Computed values

At the r2SCAN+rVV10 with HSE06 band edges level, SrTa₄O₁₁(112̄0) (P6₃22) covered by ZrGeTe₄(010) (Cmc2₁) shows a VBO (ZrGeTe₄ relative to SrTa₄O₁₁) of 3.09 eV and a CBO (ZrGeTe₄ relative to SrTa₄O₁₁) of -1.18 eV.
At the r2SCAN+rVV10 level, molybdenum disilicide (101) (I4/mmm) on a tellurium(101̄0) (P3₁21) substrate shows a shortest interatomic distance across the interface of 2.49 Å and an interface dipole of 0.64 eV.
According to r2SCAN+rVV10, C₁₆H₁₄Br₂S₂ (P1, no. 1) has an energy above the convex hull of 154 meV atom⁻¹, a cohesive energy of 4.85 eV/atom and a density of 1.90 g/cm³.
At the DFT (r2SCAN) level, NbPd₃Al₂ (P4/mmm, no. 123) shows a ρλ figure of merit along the worst transport axis of 12.3 ×10⁻¹⁶ Ω m².